First-principles data

Calculations on NbFeAgLiO5 (space group Cmc21) with r²SCAN yield a cell volume of 874.1 Å³ and a number of atoms in the cell of 72. With r2SCAN+rVV10, we obtain for In2Se5 (space group Cc) a cell volume (28 atoms) of 775.9 Å³. Calculations on RhCoHf2 (space group P4/mmm) with PET-OMat-S (machine-learned potential) yield a cell volume of 66.17 Å³ and a number of formula units Z of 1. With DFT-LDA, we obtain for Sn4SSe2Te (space group R3m) a cell volume (hexagonal axes) of 627.2 Å³ and a number of formula units Z of 3. With MACE-MPA-0 (machine-learned potential), we obtain for ZnPd2Ta (space group P4/mmm) a cell volume of 61.96 Å³ and a number of formula units Z of 1. Calculations on Nb2FeBa3O9 (space group C2/m) with r2SCAN+U yield a cell volume (30 atoms) of 415.8 Å³. Calculations on VRhIr (space group Cmcm) with r²SCAN yield a cell volume (12 atoms) of 163.3 Å³. With r2SCAN+rVV10, we obtain for YBiIrO5 (space group P21/c) a cell volume of 410.2 Å³ and a number of formula units Z of 4. Calculations on FeC2N2 (space group P-31m) with r2SCAN+rVV10 yield a cell volume of 189.5 Å³ and a number of atoms in the cell of 15. Calculations on Ba2SeH2 (space group I4/mmm) with HSE yield a cell volume (Z = 2) of 241.8 Å³. With r²SCAN, we obtain for Cr3Mg2N5 (space group P63/mmc) a cell volume of 178.4 Å³ and a number of atoms in the cell of 20. With optB88-vdW, we obtain for HfPtSSe3 (space group P3m1) a cell volume (6 atoms) of 141.7 Å³. Calculations on IrInNa2S4 (space group R-3m) with r2SCANh yield a cell volume (hexagonal axes) of 460.8 Å³ and a number of atoms in the cell of 24. Calculations on LaMnGa3 (space group I-4m2) with r²SCAN yield a cell volume of 200.1 Å³ and a number of formula units Z of 2. Calculations on rock salt NaBr (space group Fm-3m) with DFT-LDA yield a cell volume of 197.1 Å³ and a number of atoms in the cell of 8. With r2SCAN+rVV10, we obtain for HfIn2GeTe6 (space group P-62m) a cell volume of 332.5 Å³ and a number of atoms in the cell of 10. Calculations on AlIn (space group Pm) with GGA-PBEsol yield a cell volume of 170.0 Å³ and a number of atoms in the cell of 8. Calculations on PbTlBr3 (space group I4/mcm) with HSE yield a cell volume of 776.5 Å³ and a number of atoms in the cell of 20. Calculations on Ti3AgCuTeP6O24 (space group R3) with MACE-MPA-0 (machine-learned potential) yield a cell volume (hexagonal axes) of 1465 Å³, a number of atoms in the cell of 108 and a volume per atom of 13.57 Å³. Calculations on gamma-CuTi-type AgZr with rVV10 yield a cell volume (4 atoms) of 82.48 Å³. With r²SCAN, we obtain for CuFr2Cl5 (space group P4/mmm) a cell volume of 274.3 Å³ and a number of formula units Z of 1. With MACE-MPA-0 (machine-learned potential), we obtain for TlGeN2 (space group P63/mmc) a cell volume (Z = 2) of 136.3 Å³. With HSE, we obtain for PbMg2SiAs4 (space group I-4) a cell volume of 418.8 Å³, a number of atoms in the cell of 16 and a volume per atom of 26.17 Å³. With PET-OMat-S (machine-learned potential), we obtain for Ir5Ta4Hf (space group P4/mmm) a cell volume of 163.8 Å³, a number of atoms in the cell of 10 and a volume per atom of 16.38 Å³.